DFT results

According to DFT-PBEsol, MgCdZn$_2$O$_4$ (R3m, #160) (remark: doubtful) has a c-axis κ$_{lat}$ at 300 K of 5.471 W/m·K.
According to DFT-r2SCAN, CdHgTe$_2$ (P$\bar{4}$m2, #115) (remark: doubtful: two programs disagree under PBEsol) has a c-axis κ$_{lat}$ at 300 K of 1.169 W/m·K.